Formula & Space group & Functional & Result \\
\hline
zirconium hafnium titanium germanide Zr₄Hf₃TiGe₄ & I-42m & DFT (PBEsol) & conventional cell volume 454.2 Å³; number of formula units Z 2; volume per atom 18.92 Å³ \\
AlZrTaO6 & P42nm & r2SCAN+D3(BJ)-ATM & conventional cell volume 199.0 Å³; number of atoms in the cell 18 \\
epsilon-NiIn & - & r2SCAN meta-GGA & conventional cell volume 102.1 Å³; number of atoms in the cell 6 \\
beryllium mercury telluride BeHg₄Te₅ & I-4 & DFT (PBEsol) & conventional cell volume 628.4 Å³; number of atoms in the cell 20; volume per atom 31.42 Å³ \\
HgCdTeS & R3m & r2SCAN+rVV10 & conventional cell volume (hexagonal axes, 12 atoms) 356.9 Å³ \\
lithium cobalt tin sulfide Li₂CoSnS₄ & Fmm2 & DFT (PBEsol) & conventional cell volume 652.7 Å³; number of formula units Z 4 \\
intermetallic Cd₂Al₃ & P-3m1 & r2SCAN meta-GGA & conventional cell volume (5 atoms) 106.5 Å³ \\
CsAg5Te3 & P42/mnm & DFT-LDA & conventional cell volume 899.6 Å³; number of atoms in the cell 36 \\
strontium cobalt titanium oxide Sr₂CoTiO₆ & Fm-3m & r2SCAN+U & conventional cell volume (Z = 4) 448.8 Å³ \\
thallium yttrium niobium oxide TlYNbO₂ & I4/mmm & r2SCAN meta-GGA & conventional cell volume 692.0 Å³; number of atoms in the cell 40 \\
Cd3HgSeTe3 & R3m & vdW-DF2 & conventional cell volume (hexagonal axes) 912.2 Å³; number of formula units Z 3; volume per atom 38.01 Å³ \\
Ca₃MgGe₈O₂₀ & Pm & SevenNet-0 (machine-learned potential) & conventional cell volume 355.6 Å³; number of formula units Z 1 \\